{"formula": "BeC4N4Se4Zn", "sg": "P-4", "xc": "r²SCAN", "calculated density [g/cm^3]": 2.45, "energy above the convex hull of competing phases [meV atom⁻¹]": 300, "energy of cohesion [eV per atom]": 4.63}
{"formula": "CaF6Sn2", "sg": "Fmm2", "xc": "r2SCAN+rVV10", "calculated density [g/cm^3]": 4.59, "energy above the convex hull of competing phases [meV atom⁻¹]": 41, "energy of cohesion [eV per atom]": 4.63}
{"formula": "antifluorite potassium sulphide", "expt.": "density = 1.8 g/cm³ (fluorite, X-ray), cohesive energy = 199.9 kcal/mol", "xc": "r2SCAN+rVV10", "calculated density [g/cm^3]": 1.84, "energy above the convex hull of competing phases [meV atom⁻¹]": -173, "energy of cohesion [eV per atom]": 2.91}
{"formula": "Ba3O11Tc2Ti2", "sg": "Pm", "xc": "r2SCAN+U", "calculated density [g/cm^3]": 6.45, "energy above the convex hull of competing phases [meV atom⁻¹]": 42}